DFT results

formula	symmetry	method	remark	result
elpasolite F6GaNaRb2	-	r²SCAN	-	unit cell volume (40 atoms) 588.4 Å³
Au3KNa2PSb	No. 160	SOGGA	-	unit cell volume (hexagonal axes) 572.1 Å³; number of atoms in the cell 24; volume per atom 23.84 Å³
ordered Ta0.5Nb1.5VC3	No. 12	PET-MAD-S 1.6 (machine-learned potential)	-	unit-cell volume 253.2 Å³; number of atoms in the cell 24
ordered Hf0.5Zr0.5C	No. 123	r²SCAN	-	volume of the unit cell 51.03 Å³; number of atoms in the cell 4; volume per atom 12.76 Å³
Bi3Ge4SbTe10	No. 6	PBEsol	doubtful: the k-mesh, or the interpolation on it, may be too coarse	volume of the conventional unit cell 562.8 Å³; number of formula units Z 1
Cs3K2P3Th	No. 12	r²SCAN	-	volume of the unit cell (Z = 4) 1429 Å³; volume per atom 39.70 Å³
Ga2AlP2Sb	P3m1	LDA	-	unit cell volume 134.3 Å³; number of formula units Z 1; volume per atom 22.38 Å³
scheelite-type MoO4Sr	No. 88	revTPSS	-	conventional cell volume (Z = 4) 353.3 Å³; volume per atom 14.72 Å³
Rb2KScF6	P21/c	r²SCAN	-	volume of the unit cell 364.4 Å³; number of atoms in the cell 20
InPu2Rh2	No. 127	PBEsol	-	cell volume (10 atoms) 201.6 Å³
C9H11ClN2O	P-1	HSE06+D3	-	unit cell volume 480.2 Å³; number of formula units Z 2
Cs2O5Ti2	No. 12	r²SCAN	-	cell volume (18 atoms) 323.3 Å³; volume per atom 17.96 Å³
F6MoPb	No. 148	r²SCAN	doubtful: the cell isn't fully relaxed	cell volume V (hexagonal axes, 24 atoms) 406.9 Å³; volume per atom 16.95 Å³
BaTi2O5	C2/m	SevenNet-0 (machine-learned potential)	-	cell volume (Z = 6) 631.3 Å³
Ge15RhSe8Te8	No. 1	r²SCAN	-	unit cell volume 813.1 Å³; number of atoms in the cell 32
Sr2HfNbO6	I4/m	PBEsol	-	cell volume 263.6 Å³; number of formula units Z 2
AuLi2S4V	No. 111	r²SCAN	-	unit cell volume (8 atoms) 202.6 Å³
Al2B2CrMo	No. 38	r²SCAN	-	unit cell volume 130.7 Å³; number of atoms in the cell 12; volume per atom 10.89 Å³
MgZn2S3	P3m1	PBEsol	-	volume of the conventional unit cell 121.7 Å³; number of atoms in the cell 6
AgAlAuY	No. 216	PBEsol	-	unit cell volume 304.5 Å³; number of formula units Z 4
Zr3Sb	P42/n	r²SCAN	-	unit cell volume (32 atoms) 741.4 Å³
CuGaIrPd	No. 216	r²SCAN	-	conventional cell volume (16 atoms) 215.3 Å³
CuSiW	No. 13	r²SCAN	-	volume of the unit cell 957.6 Å³; number of formula units Z 24
AuIn2Pd8	No. 71	PET-OMat-S (machine-learned potential)	-	cell volume V (22 atoms) 375.6 Å³